First-principles data

- amorphous Si87Al13 oxynitride with 61% N: r2SCAN+rVV10 (remark: a learned potential made the glass; this method failed its lab check; its conductivities tend to be low) thermal conductivity at 100 K from Allen-Feldman theory 0.482 W/m-K, thermal conductivity at 150 K from Allen-Feldman theory 0.768 W/m-K, thermal conductivity at 200 K from Allen-Feldman theory 0.987 W/m-K, thermal conductivity at 250 K from Allen-Feldman theory 1.15 W/m-K, thermal conductivity at 400 K from Allen-Feldman theory 1.44 W/m-K, thermal conductivity at 500 K from Allen-Feldman theory 1.55 W/m-K
- V2MnRh9 in No. 123: r2SCAN ΔHf -0.36 eV atom⁻¹
- V4Cr3Al in No. 123: r2SCAN Vzz at the V nucleus 1.50 ×10²¹ V/m², electric field gradient asymmetry η at the vanadium nucleus 0.98, magnitude of the V quadrupole coupling constant 1.88 MHz, highest nuclear quadrupole resonance frequency of vanadium 0.362 MHz, Vzz at the Al nucleus 0.11 ×10²¹ V/m², electric field gradient asymmetry η at the aluminum nucleus 0.00
- AlInGa10P8As4 in Cm: SevenNet-0 (machine-learned potential) bulk modulus B0 69 GPa
- CaMnO2Br in No. 12: HSE06 maximum absolute local magnetic moment on Mn (atomic-sphere integration) 3.26 μB
- CaZn2Ga6 in P4/mmm: r2SCAN Zn 3d PDOS per atom integrated over occupied states 9.9, EF-referenced center of mass of the occupied Zn 3d partial DOS -7.77 eV, Ga 4s PDOS per atom integrated over occupied states 1.3, EF-referenced center of mass of the occupied Ga 4s partial DOS -5.57 eV, Ga 4p PDOS per atom integrated over occupied states 2.1, EF-referenced center of mass of the occupied Ga 4p partial DOS -4.01 eV
- K3Na3ScBr8 in R-3m: r2SCAN+rVV10 V/N 31.2 Å³ per atom
- Rb3UPu2S6 in No. 12: r2SCAN+rVV10 energy separation between the spin-up and spin-down valence band maxima 2.50 eV, fully spin-polarised energy range at the bottom of the conduction band 0.73 eV
- RbMg4SbBi2 in No. 123: SevenNet-l3i5 (machine-learned potential) V/N 32.6 Å³ per atom
- ZrPtSe2Te2 in No. 164, neutral Te interstitial, 24-atom cell, chemical potentials of the pure elements: LDA (remark: doubtful: it includes the strain energy of another functional's geometry) defect formation energy 1.36 eV
- ordered Sc2Ge0.5Si0.5N in No. 187: r2SCAN unscreened Drude plasma frequency ħω_p 4.00 eV, smallest eigenvalue of the unscreened plasma frequency tensor 1.69 eV, energy of the lowest plasmon mode 14.31 eV, plasmonic figure of merit −ε′/ε″ at 633 nm 0.01, fraction of incident sunlight absorbed by an opaque specimen 45 %
- Mn2CoRu3Sn2 in Fmmm: AM05 net magnetic moment μ 0.91 μB per atom
- Mg7ZnSeTe7 in Pmm2: PET-OMat-S (machine-learned potential) polycrystalline shear wave velocity 1.803 km/s, Debye temperature ΘD from the average sound velocity 188.2 K
- ordered Ga0.25Al0.75N in No. 6, holes in the valence band: r2SCAN + SOC thermoelectric power at 900 K and a carrier density of 1e+18 cm⁻³ 808 uV/K, thermoelectric power at 900 K and a carrier density of 1e+19 cm⁻³ 610 uV/K, thermoelectric power at 900 K and a carrier density of 1e+20 cm⁻³ 413 uV/K, thermoelectric power at 900 K and a carrier density of 1e+21 cm⁻³ 223 uV/K
- NbW3Mo8 in Cmmm: r2SCAN V/N 15.9 Å³ per atom
- ZrCrSi2 in No. 71: r2SCAN net magnetic moment μ 0.00 μB per atom